First-principles data

r2SCAN run on Mn2Ni5Ge (Pbam) finished: cell volume per atom = 11.6 Å^3/atom
LAK run on VSn (P213) finished: cell volume per atom = 18.3 Å^3/atom
r2SCAN run on CdMnPoO6 (P-31c, #163) finished: cell volume per atom = 12.5 Å^3/atom
r2SCAN run on Mg2Au8Ga (Immm, #71) finished: cell volume per atom = 17.7 Å^3/atom
r2SCAN run on ZnIn2Ga9 (P4/mmm, #123) finished: cell volume per atom = 19.5 Å^3/atom
r2SCAN+D4 run on MgHgZn2S4 (R3m, #160), -1.2% biaxial strain in the (0001) plane finished: cell volume per atom = 21.3 Å^3/atom
MACE-MPA-0 (a learned potential that was trained on PBE), at its own relaxed structure and not DFT's run on HfAu2 (I4/mmm, #139) finished: cell volume per atom = 18.7 Å^3/atom
SCAN run on GaAlAs2 (P3m1, #156), +1% biaxial strain in the (0001) plane finished: cell volume per atom = 23.2 Å^3/atom
r2SCAN+rVV10 run on PbTa2O6 (P4/mmm, #123) finished: cell volume per atom = 13.8 Å^3/atom
r2SCAN run on Pd3Se2 (R32, #155) finished: cell volume per atom = 18.9 Å^3/atom
r2SCAN run on YTiSi (P4/nmm, #129) finished: cell volume per atom = 20.7 Å^3/atom
PBEsol run on CrB-type LaGa (Cmcm) finished: cell volume per atom = 26.5 Å^3/atom